Calculated properties

ZnWN₂ (P6₃/mmc), T/K = 600 | DFT (r2SCAN) | median speed (heat carriers along the worst direction): 2.3 km/s | median lifetime (heat carriers along the worst direction): 3.0 ps
Y3Co2Al7 (R-3m) | DFT (r2SCAN) | log moment slope with log volume: 0.97 | hydrostatic bulk modulus: 94.6 GPa
Rb₂B₁₂H₁₂ (Fm3̄) | hybrid DFT (HSE06) | calculated band gap: 6.67 eV
TaPd₂Au (I4/mmm) | hybrid DFT (HSE06) | volume: 15.7 Å³ per atom
CaAu2F8 (I422) | DFT (r2SCAN) | mean Bader charge (Ca): 1.73 e | mean Bader charge (Au): 1.57 e | mean Bader charge (F): -0.61 e
La3BC3 (Cmcm) | DFT (r2SCAN) | sunlight absorbed by an opaque piece: 63 % | daylight through a 10 nm film: 37 % | width of hyperbolic range: 0.00 eV | mean interband ε2 from 800 to 2500 nm: 7.1
Tl₂CuInF₆ (Fm3̄m) | DFT (r2SCAN) | mean electron mass: 0.79 electron masses
CsAgPS₃ (C2/m) | r2SCAN + SOC | valence spin splitting: 0.00 meV | valence spin splitting coefficient α: 0.00 eV Å | conduction spin splitting: 0.00 meV | conduction spin splitting coefficient α: 0.00 eV Å
Ba₆InI₅ (C2/m) | r2SCAN+rVV10 | plasma frequency: 2.52 eV | rms Fermi velocity: 5.08 ×10⁵ m/s | resistivity times mean free path: 40.2 ×10⁻¹⁶ Ω m² | lowest plasma frequency: 2.37 eV | highest plasma frequency: 2.60 eV | resistivity times mean free path along best axis: 38.0 ×10⁻¹⁶ Ω m²
CaHOAt (C2/m), Se-on-At substitution, site fraction 1/8 | hybrid DFT (HSE06) (remark: doubtful) | net spin moment of the cell: 0.000 μB | largest spin moment on one atom: 0.230 μB
alpha-rhombohedral B | DFT (r2SCAN) | rms displacement along one axis at 298 K (B): 0.057 Å
La₂Tc₂O₉ (P1̄) | r2SCAN shifted to the HSE06 gap | calculated onset above band gap: 0.00 eV | onset of direct absorption at 10 per μm: 1.11 eV | direct absorption at 589 nm: 2.0 per μm | efficiency of an ideal solar cell 0.5 μm thick by direct absorption: 29.0 %